crystal & symmetry & functional & result \\
\hline
Cu2ZnSnS4 & I-4 & rev-vdW-DF2 & volume of the unit cell (Z = 2) 327.3 Å³ \\
La2Zn5Sn & Cmcm & r²SCAN+rVV10 & volume of the unit cell (Z = 4) 680.3 Å³; volume per atom 21.26 Å³ \\
Y4N3 & R-3m & optB86b-vdW & volume of the unit cell (hexagonal axes) 358.9 Å³; number of atoms in the cell 21 \\
double perovskite NaSm2IrO6 & - & r²SCAN & volume of the unit cell (Z = 2) 252.2 Å³ \\
Sr2Zn3Al & P-6m2 & GGA-PBEsol & volume of the unit cell (Z = 1) 147.7 Å³; volume per atom 24.62 Å³ \\
Pd4Pt3Cu4 & C2/m & r²SCAN & volume of the unit cell 306.5 Å³; number of formula units Z 2; volume per atom 13.93 Å³ \\
Bi2Sb4O8BrCl & I4/mmm & TPSS & volume of the unit cell 532.2 Å³; number of formula units Z 2 \\
LaHf3N4 & P63/mmc & r²SCAN & volume of the unit cell 206.9 Å³; number of atoms in the cell 16 \\
PdB & P2/m & r²SCAN & volume of the unit cell (Z = 8) 180.2 Å³; volume per atom 11.26 Å³ \\
PHF2 & P21/m & r²SCAN+rVV10 & volume of the unit cell 115.7 Å³; number of formula units Z 2 \\
Hf2Ti2Ge3 & C2/m & MACE-MPA-0 (machine-learned potential) & volume of the unit cell 247.5 Å³; number of formula units Z 2 \\
YCu5S4 & R3m & r²SCAN & volume of the unit cell (hexagonal axes) 1477 Å³; number of formula units Z 9 \\
Hg4SSeTe2 & P3m1 & GGA-PBEsol & volume of the unit cell 245.5 Å³; number of formula units Z 1 \\
ZrIr3Ge4 & Pm & MACE-MPA-0 (machine-learned potential) & volume of the unit cell 135.9 Å³; number of atoms in the cell 8; volume per atom 16.99 Å³ \\
HgReF6 & P-1 & r²SCAN+rVV10 & volume of the unit cell 122.1 Å³; number of formula units Z 1 \\
Zr2Pb & I4/mcm & OFR2 & volume of the unit cell (12 atoms) 279.4 Å³ \\